DFT results

CaHgAl₂Br₈ (R-3) by r2SCAN+rVV10 => energy above hull 45 meV/atom, cohesive energy 3.23 eV/atom, density 4.08 g/cm³, formation energy with spin-orbit coupling -1.356 eV/atom
ordered MgTe₀.₇₅S₀.₂₅ (Pmn2₁) by r2SCAN+rVV10 => energy above hull 28 meV/atom, cohesive energy 3.40 eV/atom, density 3.51 g/cm³, formation energy with spin-orbit coupling -1.161 eV/atom
Y-211 (Y211) by r2SCAN+U => energy above hull 0.0 meV/atom, density 6.18 g/cm³; vs experiment: density = 6.197 g/cm³ (orthorhombic)
Cs₄KCuO₂S (P4/mmm) by r2SCAN+rVV10 => energy above hull 48 meV/atom, cohesive energy 3.07 eV/atom, density 3.94 g/cm³
BaIrTeO₆ (P312) by DFT-r2SCAN => energy above hull 25 meV/atom, cohesive energy 4.75 eV/atom, density 6.57 g/cm³, formation energy with spin-orbit coupling -1.595 eV/atom
BaLaCuCmO5 (Cmmm) by DFT-r2SCAN => energy above hull 5 meV/atom, cohesive energy 5.93 eV/atom, density 8.32 g/cm³, net moment 0.00 μB per formula unit
Rb2U(PO4)2 (P-3) by r2SCAN+U => energy above hull 0.0 meV/atom, density 4.14 g/cm³
Rb₂Cr₂NpS₆ (C2/m) by DFT-r2SCAN => energy above hull 0.0 meV/atom, cohesive energy 4.23 eV/atom, density 4.24 g/cm³, formation energy with spin-orbit coupling -1.452 eV/atom
Tl₂Hg₂Se₂S (P-1) by r2SCAN+rVV10 => energy above hull 61 meV/atom, cohesive energy 2.38 eV/atom, density 8.47 g/cm³, formation energy with spin-orbit coupling -0.246 eV/atom
C12H14N4O3 (P-1) by r2SCAN+rVV10 => energy above hull 252 meV/atom, cohesive energy 4.81 eV/atom, density 1.46 g/cm³
ordered RbBa₀.₅Sr₀.₅Cl₃ (P2₁/c) by r2SCAN+rVV10 => energy above hull 56 meV/atom, cohesive energy 4.03 eV/atom, density 2.94 g/cm³
TlZnAsSe₃ (P2₁/m) by r2SCAN+rVV10 => energy above hull 51 meV/atom, cohesive energy 2.95 eV/atom, density 6.25 g/cm³, formation energy with spin-orbit coupling -0.390 eV/atom
TlAuCl2 (R-3m) by r2SCAN+rVV10 => energy above hull 168 meV/atom, cohesive energy 2.84 eV/atom, density 6.22 g/cm³, formation energy with spin-orbit coupling -0.583 eV/atom
Tl₃Ce₂BiS₆ (C2/m) by r2SCAN+rVV10 => energy above hull 1 meV/atom, cohesive energy 4.35 eV/atom, density 6.48 g/cm³, formation energy with spin-orbit coupling -1.217 eV/atom
Sr2YTaO6 (I4/m) by DFT-r2SCAN => energy above hull 16 meV/atom, cohesive energy 6.73 eV/atom, density 6.36 g/cm³, formation energy with spin-orbit coupling -3.453 eV/atom
NiPdPuO6 (P-31c) by r2SCAN+U => energy above hull 97 meV/atom, density 8.11 g/cm³, formation energy with spin-orbit coupling -1.651 eV/atom
CuAl₃P₂Se₂ (P-4m2) by DFT-r2SCAN => energy above hull 6 meV/atom, cohesive energy 4.06 eV/atom, density 3.59 g/cm³
tantalum oxyphosphate (Pnma) by DFT-r2SCAN => energy above hull 0.0 meV/atom, cohesive energy 6.46 eV/atom, density 4.75 g/cm³, formation energy with spin-orbit coupling -2.809 eV/atom
C₅H₁₀N₂O₂ (P2₁/c) by r2SCAN+rVV10 => energy above hull 77 meV/atom, cohesive energy 4.48 eV/atom, density 1.33 g/cm³
SmY3V4O16 (C222) by DFT-r2SCAN => energy above hull 1 meV/atom, density 4.50 g/cm³
C₁₅H₂₁Br₃ (R3) by r2SCAN+rVV10 => energy above hull 76 meV/atom, cohesive energy 4.45 eV/atom, density 1.84 g/cm³
BaHf15O31 (P1) by DFT-r2SCAN => energy above hull 91 meV/atom, cohesive energy 7.64 eV/atom, density 9.72 g/cm³, formation energy with spin-orbit coupling -3.690 eV/atom
KSnF₅ (C2/c) by DFT-r2SCAN => energy above hull 10 meV/atom, cohesive energy 4.08 eV/atom, density 3.12 g/cm³, formation energy with spin-orbit coupling -2.865 eV/atom
LiErSeS (R3m) by DFT-r2SCAN (remark: 4f levels left out) => energy above hull 6 meV/atom, density 5.57 g/cm³
Rb₂CaZnF₆ (Fm-3m) by DFT-r2SCAN => energy above hull 0.0 meV/atom, cohesive energy 4.31 eV/atom, density 4.16 g/cm³
AgCu₂MgO₂(SeO₄)₂ (P1) by DFT-r2SCAN => energy above hull 108 meV/atom, cohesive energy 3.74 eV/atom, density 4.49 g/cm³
C₁₄H₁₇F₂NO₄ (P-1) by r2SCAN+rVV10 => energy above hull 232 meV/atom, cohesive energy 4.75 eV/atom, density 1.58 g/cm³
Cs₄P₂S₉ (C2/c) by r2SCAN+rVV10 => energy above hull 0.0 meV/atom, cohesive energy 3.50 eV/atom, density 3.19 g/cm³
LaCeMo₂O₈ (I-4) by r2SCAN+U => energy above hull 45 meV/atom, density 5.90 g/cm³
TlSeS2 (P1) by r2SCAN+rVV10 => energy above hull 71 meV/atom, cohesive energy 2.92 eV/atom, density 5.14 g/cm³, formation energy with spin-orbit coupling -0.080 eV/atom
PbV(OH)₂F₃ (P-1) by r2SCAN+U+rVV10 => energy above hull 4 meV/atom, density 5.66 g/cm³, formation energy with spin-orbit coupling -2.138 eV/atom
Tl₂ZrW₃O₁₂ (C2) by DFT-r2SCAN => energy above hull 3 meV/atom, cohesive energy 6.13 eV/atom, density 7.15 g/cm³, formation energy with spin-orbit coupling -2.329 eV/atom